Q: What does r2SCAN with hybrid band edges give for a-Sr0.6Ti0.4O1.4 deposited on GaN (remark: a learned potential made the glass)?
A: The valence-band offset ΔEv (barrier for holes) is 0.871 eV.